Simulation summary

WMoSe4 [P-3m1]
functional: rev-vdW-DF2
unit-cell volume: 247.0 Å³
number of formula units Z: 2

CdZn4Te4S [I-4]
functional: DFT-PBEsol
unit cell volume: 539.0 Å³
number of formula units Z: 2

ScInSi2O7 [C2]
functional: DFT-PBEsol
unit cell volume (Z = 2): 258.6 Å³

Cd3ZnSe4 [R3m]
functional: DFT-PBEsol
cell volume V (hexagonal axes): 639.2 Å³
number of formula units Z: 3

Na2Ca2PAs [P4mm]
functional: DFT-r2SCAN
unit cell volume: 174.9 Å³
number of formula units Z: 1

MgSn [Pm-3m]
functional: DFT-PBEsol
cell volume V (2 atoms): 47.09 Å³

PbThO3 [P4/nmm]
functional: DFT-r2SCAN
conventional cell volume: 172.7 Å³
number of formula units Z: 2
volume per atom: 17.27 Å³

ZrGeO4 [Cmmm]
functional: DFT-PBEsol
unit cell volume (12 atoms): 133.6 Å³

cubic SrSnO3 [Pm-3m]
functional: rev-vdW-DF2
unit-cell volume (Z = 1): 70.01 Å³

FeRhSb4 [P-1]
functional: DFT-r2SCAN
cell volume V (Z = 2): 260.4 Å³

Ag7Ni [C2/m]
functional: DFT-HSE06
unit-cell volume (Z = 2): 268.2 Å³

VSb2 [I4/mcm]
functional: DFT-r2SCAN
unit cell volume (12 atoms): 240.5 Å³